HSE06 + spin-orbit coupling gives electrons in the conduction band of K3Nb3O6(BO3)2 (space group P31m) a Seebeck coefficient (1e+18 cm⁻³ doping, 900 K) of -648 μV K⁻¹, a Seebeck coefficient (1e+19 cm⁻³ doping, 900 K) of -451 μV K⁻¹, a Seebeck coefficient (1e+20 cm⁻³ doping, 900 K) of -263 μV K⁻¹ and a Seebeck coefficient (1e+21 cm⁻³ doping, 900 K) of -118 μV K⁻¹. r²SCAN + spin-orbit coupling predicts that electrons in the conduction band of Hf2N2S (space group Immm) has a Seebeck coefficient (1e+18 cm⁻³ doping, 900 K) of -717 μV K⁻¹, a Seebeck coefficient (1e+19 cm⁻³ doping, 900 K) of -519 μV K⁻¹, a Seebeck coefficient (1e+20 cm⁻³ doping, 900 K) of -327 μV K⁻¹ and a Seebeck coefficient (1e+21 cm⁻³ doping, 900 K) of -165 μV K⁻¹.